| crystal | symmetry | method | orientation-averaged linear thermal expansion coefficient αL(300 K) [10⁻⁶/K] | Gruneisen gamma at 300 K | isobaric heat capacity at 300 K [J/(mol K)] | entropy at 298.15 K [J/(mol K)] | measured |
|---|---|---|---|---|---|---|---|
| lonsdaleite (C) | P63/mmc | PET-OMAD-S (machine-learned potential) | 1.061 | 0.702 | 6.603 | 2.581 | C (diamond, Fd-3m): linear thermal expansion coefficient = 1 10⁻⁶/K (below 500 C), Grüneisen parameter = 1.1 (298 K, from expansion); C (phase not stated): heat capacity = 8.53 J/(mol K), standard entropy = 1.36 cal/(mol K) |